DFT results

r2SCAN+rVV10 predicts that PtZnSn in R-3m has a volume of the unit cell (hexagonal axes) of 350.1 Å³ and a number of formula units Z of 6.

HSE06 gives IrPd in Fddd a cell volume V (Z = 8) of 227.3 Å³.

r²SCAN predicts that Sr2SnP2 in Cmc2_1 has a cell volume V of 553.9 Å³ and a number of formula units Z of 4.

r²SCAN predicts that Ti6InGa in Cmmm has a unit cell volume of 276.6 Å³ and a number of formula units Z of 2.